[r2SCAN+rVV10] InSb3O14P2 (space group #166): unit cell volume (hexagonal axes, 60 atoms) = 785.4 Å³
[SevenNet-l3i5 (machine-learned potential)] Sn6AgPd2 (space group #12): unit cell volume (18 atoms) = 423.4 Å³, volume per atom = 23.52 Å³